SnZr₂Th (Cmcm); r2SCAN; states at the Fermi level per eV per atom of its element (Th 6d) 0.91; states at the Fermi level per eV per atom of its element (Th 5f) 0.15; states at the Fermi level per eV per atom of its element (Zr 4d) 0.66; states at the Fermi level per eV per atom of its element (Sn 5s) 0.013; states at the Fermi level per eV per atom of its element (Sn 5p) 0.24
CuSr₃Ba (Pm-3m); r2SCAN; states at the Fermi level per eV per atom of its element (Ba 5d) 1.39; states at the Fermi level per eV per atom of its element (Sr 4d) 0.65; states at the Fermi level per eV per atom of its element (Cu 3d) 0.029
Al₂Pd₄MgY (R-3m); r2SCAN; states at the Fermi level per eV per atom of its element (Y 4d) 0.82; states at the Fermi level per eV per atom of its element (Pd 4d) 0.18; states at the Fermi level per eV per atom of its element (Al 3p) 0.48
Pd₂Sr₂Sb₃ (Cmcm); r²SCAN+rVV10; states at the Fermi level per eV per atom of its element (Sr 4d) 0.24; states at the Fermi level per eV per atom of its element (Pd 4d) 0.23; states at the Fermi level per eV per atom of its element (Sb 5s) 0.027; states at the Fermi level per eV per atom of its element (Sb 5p) 0.33
InCu₄Ca (F-43m); r2SCAN; states at the Fermi level per eV per atom of its element (Ca 3d) 0.33; states at the Fermi level per eV per atom of its element (Cu 3d) 0.12; states at the Fermi level per eV per atom of its element (In 5s) 0.037; states at the Fermi level per eV per atom of its element (In 5p) 1.02
Ag₂La (P6/mmm); r2SCAN; states at the Fermi level per eV per atom of its element (La 5d) 1.40; states at the Fermi level per eV per atom of its element (La 4f) 0.16; states at the Fermi level per eV per atom of its element (Ag 4d) 0.041
Ni₂Zr₂Si (C2/c); r2SCAN; states at the Fermi level per eV per atom of its element (Zr 4d) 1.14; states at the Fermi level per eV per atom of its element (Ni 3d) 0.53; states at the Fermi level per eV per atom of its element (Si 3p) 0.35
AuPd₈Sr₃ (R-3m); r2SCAN; states at the Fermi level per eV per atom of its element (Sr 4d) 0.12; states at the Fermi level per eV per atom of its element (Pd 4d) 0.71; states at the Fermi level per eV per atom of its element (Au 5d) 0.17
Sn₂MnS₄ (Cmmm); r2SCAN; states at the Fermi level per eV per atom of its element (Mn 3d) 0.57; states at the Fermi level per eV per atom of its element (Sn 5s) 0.21; states at the Fermi level per eV per atom of its element (Sn 5p) 0.14; states at the Fermi level per eV per atom of its element (S 3p) 0.43
Cu₂Ni₉Nb (P4/mmm); r2SCAN; states at the Fermi level per eV per atom of its element (Nb 4d) 0.55; states at the Fermi level per eV per atom of its element (Ni 3d) 0.71; states at the Fermi level per eV per atom of its element (Cu 3d) 0.27
Pd₄Ti₃ (R-3); r2SCAN; states at the Fermi level per eV per atom of its element (Ti 3d) 1.26; states at the Fermi level per eV per atom of its element (Pd 4d) 0.19
Ir₂NiBa₃O₉ (P6₃/mmc); r²SCAN+U; states at the Fermi level per eV per atom of its element (Ba 5d) 0.082; states at the Fermi level per eV per atom of its element (Ni 3d) 0.13; states at the Fermi level per eV per atom of its element (Ir 5d) 1.57; states at the Fermi level per eV per atom of its element (O 2p) 0.31
Ru₂HoSi₂ (I4/mmm); r2SCAN; states at the Fermi level per eV per atom of its element (Ho 5d) 0.53; states at the Fermi level per eV per atom of its element (Ru 4d) 0.48; states at the Fermi level per eV per atom of its element (Si 3p) 0.17
SrPdIn2 (Cmcm); r2SCAN; states at the Fermi level per eV per atom of its element (Sr 4d) 0.32; states at the Fermi level per eV per atom of its element (Pd 4d) 0.16; states at the Fermi level per eV per atom of its element (In 5s) 0.064; states at the Fermi level per eV per atom of its element (In 5p) 0.43
Co₂AsTe₂ (P6₃/mmc); r²SCAN+rVV10; states at the Fermi level per eV per atom of its element (Co 3d) 0.69; states at the Fermi level per eV per atom of its element (As 4s) 0.014; states at the Fermi level per eV per atom of its element (As 4p) 0.21; states at the Fermi level per eV per atom of its element (Te 5s) 0.022; states at the Fermi level per eV per atom of its element (Te 5p) 0.31
La3Ir2Zn9 (Immm); r2SCAN; states at the Fermi level per eV per atom of its element (La 5d) 1.12; states at the Fermi level per eV per atom of its element (La 4f) 0.12; states at the Fermi level per eV per atom of its element (Ir 5d) 0.54; states at the Fermi level per eV per atom of its element (Zn 3d) 0.012
Rh₂CaBa₃O₉ (C2/c); r2SCAN; states at the Fermi level per eV per atom of its element (Ba 5d) 0.059; states at the Fermi level per eV per atom of its element (Ca 3d) 0.049; states at the Fermi level per eV per atom of its element (Rh 4d) 1.12; states at the Fermi level per eV per atom of its element (O 2p) 0.25
La10Sb3Se7 (C2/m); r²SCAN+rVV10; states at the Fermi level per eV per atom of its element (La 5d) 0.72; states at the Fermi level per eV per atom of its element (La 4f) 0.16; states at the Fermi level per eV per atom of its element (Sb 5s) 0.003; states at the Fermi level per eV per atom of its element (Sb 5p) 0.11; states at the Fermi level per eV per atom of its element (Se 4p) 0.054
Ni₅FeAs (P4/mmm); r2SCAN; states at the Fermi level per eV per atom of its element (Fe 3d) 0.15; states at the Fermi level per eV per atom of its element (Ni 3d) 0.31; states at the Fermi level per eV per atom of its element (As 4s) 0.027; states at the Fermi level per eV per atom of its element (As 4p) 0.20
TiHf₂Te₄ (C2/m); r²SCAN+rVV10; states at the Fermi level per eV per atom of its element (Hf 5d) 0.91; states at the Fermi level per eV per atom of its element (Ti 3d) 1.33; states at the Fermi level per eV per atom of its element (Te 5s) 0.004; states at the Fermi level per eV per atom of its element (Te 5p) 0.11
Al₂GaAu₄Y (R-3m); r2SCAN; states at the Fermi level per eV per atom of its element (Y 4d) 0.49; states at the Fermi level per eV per atom of its element (Au 5d) 0.067; states at the Fermi level per eV per atom of its element (Ga 4s) 0.061; states at the Fermi level per eV per atom of its element (Ga 4p) 0.30; states at the Fermi level per eV per atom of its element (Al 3p) 0.36
Pd₄Sr₂Ge₃As (P-4m2); r2SCAN; states at the Fermi level per eV per atom of its element (Sr 4d) 0.37; states at the Fermi level per eV per atom of its element (Pd 4d) 0.29; states at the Fermi level per eV per atom of its element (Ge 4s) 0.055; states at the Fermi level per eV per atom of its element (Ge 4p) 0.58; states at the Fermi level per eV per atom of its element (As 4s) 0.038; states at the Fermi level per eV per atom of its element (As 4p) 0.32
Co₅Hf₃B₂ (P4/mbm); r2SCAN; states at the Fermi level per eV per atom of its element (Hf 5d) 0.24; states at the Fermi level per eV per atom of its element (Co 3d) 0.29; states at the Fermi level per eV per atom of its element (B 2p) 0.13
BiAu₃Pd₄ (I4/mmm); r2SCAN; states at the Fermi level per eV per atom of its element (Pd 4d) 0.32; states at the Fermi level per eV per atom of its element (Au 5d) 0.11; states at the Fermi level per eV per atom of its element (Bi 6s) 0.14; states at the Fermi level per eV per atom of its element (Bi 6p) 0.48